Computed values

With HSE06+SOC, we obtain for electrons in the conduction band of monoclinic wolframite scandium niobate a Seebeck coefficient at 900 K and a carrier concentration of 1e+18 cm⁻³ of -836 μV/K, a Seebeck coefficient at 900 K and a carrier concentration of 1e+19 cm⁻³ of -638 μV/K, a Seebeck coefficient at 900 K and a carrier concentration of 1e+20 cm⁻³ of -440 μV/K and a Seebeck coefficient at 900 K and a carrier concentration of 1e+21 cm⁻³ of -247 μV/K.
Calculations on p-type conduction in Ag4TeO5 (space group I4/m) with r2SCAN+SOC (remark: The undoped crystal's own electrons and holes change the coefficient by 10 μV/K or more up to 10¹⁹ per cm³ at 300 K, up to 10²¹ at 600 K and up to 10²¹ at 900 K, and the second set's often at heavier doping and lower temperature too. Those values, of which some even have their sign reversed, hang on the gap, and on giving electrons and holes the same relaxation time. r2SCAN usually makes a gap too narrow. HSE06 gives these bands a gap of 0.86 eV) yield a Seebeck coefficient at 900 K and a carrier concentration of 1e+18 cm⁻³ of -110 μV/K, a Seebeck coefficient at 900 K and a carrier concentration of 1e+19 cm⁻³ of -108 μV/K, a Seebeck coefficient at 900 K and a carrier concentration of 1e+20 cm⁻³ of -78 μV/K and a Seebeck coefficient at 900 K and a carrier concentration of 1e+21 cm⁻³ of 177 μV/K.
With HSE06+SOC, we obtain for p-type conduction in Ag2HgGeTe2S2 (space group Fmm2) a Seebeck coefficient at 900 K and a carrier concentration of 1e+18 cm⁻³ of -86 μV/K, a Seebeck coefficient at 900 K and a carrier concentration of 1e+19 cm⁻³ of 319 μV/K, a Seebeck coefficient at 900 K and a carrier concentration of 1e+20 cm⁻³ of 299 μV/K and a Seebeck coefficient at 900 K and a carrier concentration of 1e+21 cm⁻³ of 119 μV/K.
With HSE06+SOC, we obtain for p-type conduction in vanadium pentoxide (space group Cmcm) a Seebeck coefficient at 900 K and a carrier concentration of 1e+18 cm⁻³ of 868 μV/K, a Seebeck coefficient at 900 K and a carrier concentration of 1e+19 cm⁻³ of 670 μV/K, a Seebeck coefficient at 900 K and a carrier concentration of 1e+20 cm⁻³ of 472 μV/K and a Seebeck coefficient at 900 K and a carrier concentration of 1e+21 cm⁻³ of 272 μV/K.
With r2SCAN+SOC, we obtain for p-type conduction in lithium metasilicate (space group Cmc21) a Seebeck coefficient at 900 K and a carrier concentration of 1e+18 cm⁻³ of 836 μV/K, a Seebeck coefficient at 900 K and a carrier concentration of 1e+19 cm⁻³ of 638 μV/K, a Seebeck coefficient at 900 K and a carrier concentration of 1e+20 cm⁻³ of 440 μV/K and a Seebeck coefficient at 900 K and a carrier concentration of 1e+21 cm⁻³ of 244 μV/K.
With HSE06+SOC, we obtain for p-type conduction in ditellurium pentoxide (space group P21) a Seebeck coefficient at 900 K and a carrier concentration of 1e+18 cm⁻³ of 776 μV/K, a Seebeck coefficient at 900 K and a carrier concentration of 1e+19 cm⁻³ of 578 μV/K, a Seebeck coefficient at 900 K and a carrier concentration of 1e+20 cm⁻³ of 379 μV/K and a Seebeck coefficient at 900 K and a carrier concentration of 1e+21 cm⁻³ of 179 μV/K.
Calculations on p-type conduction in platinum(IV) sulfate (space group C2/m) with HSE06+SOC (remark: The holes are so heavy that they may hop rather than move in bands, which the calculation assumes) yield a Seebeck coefficient at 900 K and a carrier concentration of 1e+18 cm⁻³ of 821 μV/K, a Seebeck coefficient at 900 K and a carrier concentration of 1e+19 cm⁻³ of 623 μV/K, a Seebeck coefficient at 900 K and a carrier concentration of 1e+20 cm⁻³ of 424 μV/K and a Seebeck coefficient at 900 K and a carrier concentration of 1e+21 cm⁻³ of 221 μV/K.
Calculations on p-type conduction in Zn6VO4(PO4)3 (space group P1) with r2SCAN+SOC (remark: The holes are so heavy that they may hop rather than move in bands, which the calculation assumes) yield a Seebeck coefficient at 900 K and a carrier concentration of 1e+18 cm⁻³ of 820 μV/K, a Seebeck coefficient at 900 K and a carrier concentration of 1e+19 cm⁻³ of 622 μV/K, a Seebeck coefficient at 900 K and a carrier concentration of 1e+20 cm⁻³ of 423 μV/K and a Seebeck coefficient at 900 K and a carrier concentration of 1e+21 cm⁻³ of 226 μV/K.
Calculations on holes in Ca3MoO6 (space group P21/c) with r2SCAN+SOC (remark: The holes are so heavy that they may hop rather than move in bands, which the calculation assumes) yield a Seebeck coefficient at 900 K and a carrier concentration of 1e+18 cm⁻³ of 857 μV/K, a Seebeck coefficient at 900 K and a carrier concentration of 1e+19 cm⁻³ of 659 μV/K, a Seebeck coefficient at 900 K and a carrier concentration of 1e+20 cm⁻³ of 460 μV/K and a Seebeck coefficient at 900 K and a carrier concentration of 1e+21 cm⁻³ of 261 μV/K.
Calculations on holes in Ca3SnTe4 (space group P4/mmm) with r2SCAN+SOC (remark: The undoped crystal's own electrons and holes change the coefficient by 10 μV/K or more up to 10¹⁸ per cm³ at 900 K, and the second set's often at heavier doping and lower temperature too. Those values hang on the gap, and on giving electrons and holes the same relaxation time. r2SCAN usually makes a gap too narrow. HSE06 gives these bands a gap of 0.86 eV) yield a Seebeck coefficient at 900 K and a carrier concentration of 1e+18 cm⁻³ of 291 μV/K, a Seebeck coefficient at 900 K and a carrier concentration of 1e+19 cm⁻³ of 293 μV/K and a Seebeck coefficient at 900 K and a carrier concentration of 1e+20 cm⁻³ of 119 μV/K.
With r2SCAN+SOC, we obtain for electrons in Ca4BiNTe (space group Cmcm) (remark: The undoped crystal's own electrons and holes change the coefficient by 10 μV/K or more up to 10¹⁸ per cm³ at 900 K, and the second set's often at heavier doping and lower temperature too. Those values hang on the gap, and on giving electrons and holes the same relaxation time. r2SCAN usually makes a gap too narrow. HSE06 gives these bands a gap of 0.87 eV) a Seebeck coefficient at 900 K and a carrier concentration of 1e+18 cm⁻³ of -276 μV/K, a Seebeck coefficient at 900 K and a carrier concentration of 1e+19 cm⁻³ of -319 μV/K and a Seebeck coefficient at 900 K and a carrier concentration of 1e+20 cm⁻³ of -150 μV/K.
Calculations on p-type conduction in ordered Ba0.5Sr0.5BiO3 (space group P21) with r2SCAN+SOC (remark: The undoped crystal's own electrons and holes change the coefficient by 10 μV/K or more up to 10¹⁸ per cm³ at 600 K and up to 10¹⁹ at 900 K, and the second set's often at heavier doping and lower temperature too. Those values, of which some even have their sign reversed, hang on the gap, and on giving electrons and holes the same relaxation time. r2SCAN usually makes a gap too narrow. HSE06 gives these bands a gap of 1.00 eV) yield a Seebeck coefficient at 900 K and a carrier concentration of 1e+18 cm⁻³ of -95 μV/K, a Seebeck coefficient at 900 K and a carrier concentration of 1e+19 cm⁻³ of 284 μV/K, a Seebeck coefficient at 900 K and a carrier concentration of 1e+20 cm⁻³ of 344 μV/K and a Seebeck coefficient at 900 K and a carrier concentration of 1e+21 cm⁻³ of 150 μV/K.
Calculations on electrons in the conduction band of CdGaSbS (space group R3m) with HSE06+SOC yield a Seebeck coefficient at 900 K and a carrier concentration of 1e+18 cm⁻³ of -370 μV/K, a Seebeck coefficient at 900 K and a carrier concentration of 1e+19 cm⁻³ of -212 μV/K and a Seebeck coefficient at 900 K and a carrier concentration of 1e+20 cm⁻³ of -83 μV/K.
With HSE06+SOC, we obtain for electrons in the conduction band of calcium hafnate (space group R-3) a Seebeck coefficient at 900 K and a carrier concentration of 1e+18 cm⁻³ of -675 μV/K, a Seebeck coefficient at 900 K and a carrier concentration of 1e+19 cm⁻³ of -479 μV/K, a Seebeck coefficient at 900 K and a carrier concentration of 1e+20 cm⁻³ of -302 μV/K and a Seebeck coefficient at 900 K and a carrier concentration of 1e+21 cm⁻³ of -190 μV/K.
With HSE06+SOC, we obtain for electrons in marcasite-type FeP2 (space group Pnnm) a Seebeck coefficient at 900 K and a carrier concentration of 1e+18 cm⁻³ of -729 μV/K, a Seebeck coefficient at 900 K and a carrier concentration of 1e+19 cm⁻³ of -532 μV/K, a Seebeck coefficient at 900 K and a carrier concentration of 1e+20 cm⁻³ of -336 μV/K and a Seebeck coefficient at 900 K and a carrier concentration of 1e+21 cm⁻³ of -163 μV/K.
Calculations on electrons in the conduction band of BaZn2Si2O7 (space group Cmcm) with r2SCAN+SOC yield a Seebeck coefficient at 900 K and a carrier concentration of 1e+18 cm⁻³ of -527 μV/K, a Seebeck coefficient at 900 K and a carrier concentration of 1e+19 cm⁻³ of -330 μV/K and a Seebeck coefficient at 900 K and a carrier concentration of 1e+20 cm⁻³ of -150 μV/K.
Calculations on electrons in the conduction band of Zn2OS (space group I-42d) with HSE06+SOC yield a Seebeck coefficient at 900 K and a carrier concentration of 1e+18 cm⁻³ of -437 μV/K, a Seebeck coefficient at 900 K and a carrier concentration of 1e+19 cm⁻³ of -245 μV/K and a Seebeck coefficient at 900 K and a carrier concentration of 1e+20 cm⁻³ of -90 μV/K.
Calculations on p-type conduction in half-Heusler ZrRhSb with HSE06+SOC yield a Seebeck coefficient at 900 K and a carrier concentration of 1e+18 cm⁻³ of 683 μV/K, a Seebeck coefficient at 900 K and a carrier concentration of 1e+19 cm⁻³ of 486 μV/K, a Seebeck coefficient at 900 K and a carrier concentration of 1e+20 cm⁻³ of 294 μV/K and a Seebeck coefficient at 900 K and a carrier concentration of 1e+21 cm⁻³ of 138 μV/K.
Calculations on electrons in the conduction band of Lu3TlC (space group Pm-3m) with r2SCAN+SOC (remark: The undoped crystal's own electrons and holes change the coefficient by 10 μV/K or more up to 10²⁰ per cm³ at 300 K, up to 10²⁰ at 600 K and up to 10²¹ at 900 K, and the second set's often at heavier doping and lower temperature too. Those values hang on the overlap, and on giving electrons and holes the same relaxation time. r2SCAN can close a real gap. HSE06 gives these bands no gap) yield a Seebeck coefficient at 900 K and a carrier concentration of 1e+18 cm⁻³ of -37 μV/K, a Seebeck coefficient at 900 K and a carrier concentration of 1e+19 cm⁻³ of -39 μV/K, a Seebeck coefficient at 900 K and a carrier concentration of 1e+20 cm⁻³ of -59 μV/K and a Seebeck coefficient at 900 K and a carrier concentration of 1e+21 cm⁻³ of -83 μV/K.
Calculations on holes in Ga3AlSb4 (space group P-43m) with r2SCAN+SOC (remark: The undoped crystal's own electrons and holes change the coefficient by 10 μV/K or more up to 10¹⁸ per cm³ at 600 K and up to 10¹⁹ at 900 K, and the second set's often at heavier doping and lower temperature too. Those values, of which some even have their sign reversed, hang on the gap, and on giving electrons and holes the same relaxation time. r2SCAN usually makes a gap too narrow. HSE06 gives these bands a gap of 0.83 eV) yield a Seebeck coefficient at 900 K and a carrier concentration of 1e+18 cm⁻³ of -10 μV/K, a Seebeck coefficient at 900 K and a carrier concentration of 1e+19 cm⁻³ of 327 μV/K, a Seebeck coefficient at 900 K and a carrier concentration of 1e+20 cm⁻³ of 185 μV/K and a Seebeck coefficient at 900 K and a carrier concentration of 1e+21 cm⁻³ of 76 μV/K.
Calculations on p-type conduction in ScAuGe (space group P63mc) with HSE06+SOC yield a Seebeck coefficient at 900 K and a carrier concentration of 1e+18 cm⁻³ of 10 μV/K, a Seebeck coefficient at 900 K and a carrier concentration of 1e+19 cm⁻³ of 11 μV/K, a Seebeck coefficient at 900 K and a carrier concentration of 1e+20 cm⁻³ of 18 μV/K and a Seebeck coefficient at 900 K and a carrier concentration of 1e+21 cm⁻³ of 37 μV/K.
Calculations on electrons in the conduction band of yavapaiite-type BaSn(PO4)2 with HSE06+SOC yield a Seebeck coefficient at 900 K and a carrier concentration of 1e+18 cm⁻³ of -588 μV/K, a Seebeck coefficient at 900 K and a carrier concentration of 1e+19 cm⁻³ of -391 μV/K, a Seebeck coefficient at 900 K and a carrier concentration of 1e+20 cm⁻³ of -205 μV/K and a Seebeck coefficient at 900 K and a carrier concentration of 1e+21 cm⁻³ of -82 μV/K.
With r2SCAN+SOC, we obtain for p-type conduction in gallium arsenate (space group C2221) (remark: The holes are so heavy that they may hop rather than move in bands, which the calculation assumes) a Seebeck coefficient at 900 K and a carrier concentration of 1e+18 cm⁻³ of 872 μV/K, a Seebeck coefficient at 900 K and a carrier concentration of 1e+19 cm⁻³ of 674 μV/K, a Seebeck coefficient at 900 K and a carrier concentration of 1e+20 cm⁻³ of 476 μV/K and a Seebeck coefficient at 900 K and a carrier concentration of 1e+21 cm⁻³ of 278 μV/K.
With r2SCAN+SOC, we obtain for electrons in the conduction band of niobium dioxyfluoride (space group Ima2) a Seebeck coefficient at 900 K and a carrier concentration of 1e+18 cm⁻³ of -701 μV/K, a Seebeck coefficient at 900 K and a carrier concentration of 1e+19 cm⁻³ of -502 μV/K, a Seebeck coefficient at 900 K and a carrier concentration of 1e+20 cm⁻³ of -304 μV/K and a Seebeck coefficient at 900 K and a carrier concentration of 1e+21 cm⁻³ of -117 μV/K.